With HSE06, we obtain for Cs2NaFeCl6 double perovskite (space group Fm-3m) (remark: other calculations of this phase find no net moment) a net magnetic moment of 5.0 μB per formula unit.

With EV93, we obtain for MnGa₂S₂O₂ (space group C2) (remark: not the ground state) a net magnetic moment of 5.00 μB per formula unit.

With r2SCAN, we obtain for rock-salt LuSe (space group Fm-3m) a net magnetic moment of 0.00 μB per formula unit.

Calculations on Hf3CrCo5Ni3 (space group R3m) with PBE (remark: another spin order may be lower) yield a net magnetic moment of 5.89 μB per formula unit.

Calculations on TmCrGe (space group Pnma) with r2SCAN (remark: 4f moments left out) yield a net magnetic moment of 0.00 μB per formula unit.

Calculations on W₂Re₂CN (space group P-6m2) with PBEsol yield a net magnetic moment of 0.00 μB per formula unit.

With PBEsol, we obtain for V₂GeN (space group P6₃/mmc) a net magnetic moment of 0.00 μB per formula unit.

Calculations on NbTi₂VO₈ (space group Cmm2) with PBE (remark: another spin order may be lower) yield a net magnetic moment of 1.99 μB per formula unit.

Calculations on SrCaBe₄Al₄N₈ (space group P4/m) with r2SCAN yield a net magnetic moment of 0.00 μB per formula unit.

Calculations on FeCo₃Pt₃ (space group Cm) with r2SCAN (remark: another spin order may be lower) yield a net magnetic moment of 9.82 μB per formula unit.

Calculations on Eu2BN2F (space group Pnma) with PBE+U (remark: another spin order may be lower) yield a net magnetic moment of 14.00 μB per formula unit.

Calculations on Ni₆GaTe₂ (space group I-4m2) with r2SCAN yield a net magnetic moment of 0.00 μB per formula unit.

Calculations on La5NiGa2 (space group Pbam) with r2SCAN yield a net magnetic moment of 0.00 μB per formula unit.

Calculations on TiFe₂Ni₄Zn₂Al₃ (space group P-3m1) with PBEsol yield a net magnetic moment of 0.00 μB per formula unit.

Calculations on EuCa6 (space group R-3) with HSE06 (remark: another spin order may be lower) yield a net magnetic moment of 8.11 μB per formula unit.

Calculations on Li2MgSnS4 (space group Pc) with r2SCAN+rVV10 yield a net magnetic moment of 0.00 μB per formula unit.